DFT results

With r2SCAN+rVV10, we obtain for Ga$_{4}$PBi$_{2}$Sb (space group I$\bar{4}$2m) a unit cell volume of 439.6 Å³ and a number of formula units Z of 2.